First-principles data

HSE06+BSE run on RbMnBiCl₆ (P312, no. 149) finished: E_b (lowest direct exciton) = 1.298 eV, optical gap (lowest bright exciton) = 3.312 eV, BSE refractive index at 589 nm = 1.897
HSE06+BSE run on CaSi2O5 (C2/c), on the lattice of CaGe2O5 finished: E_b (lowest direct exciton) = 0.752 eV, BSE refractive index at 589 nm = 1.779
HSE06+BSE run on strontium peroxide (Pnma, no. 62), +1.6% biaxial (001) strain at constant perpendicular cell length finished: E_b (lowest direct exciton) = 2.582 eV
HSE06+BSE run on MgI2 (R-3m) finished: E_b (lowest direct exciton) = 0.400 eV, BSE refractive index at 589 nm = 2.317